Simulation summary

Calculations on Al3Ru (P4_2/mnm) with r2SCAN meta-GGA yield a clamped-ion permittivity ε∞ computed with the r2SCAN functional of 17.43.
With r2SCAN meta-GGA, we obtain for In5AgTe8 (P-42m) a clamped-ion permittivity ε∞ computed with the r2SCAN functional of 9.37.
Calculations on AuCsTe (Pmma) with r2SCAN meta-GGA yield a clamped-ion permittivity ε∞ computed with the r2SCAN functional of 5.55.
With r2SCAN meta-GGA, we obtain for NiCaO3 (Cmcm) a clamped-ion permittivity ε∞ computed with the r2SCAN functional of 10.78.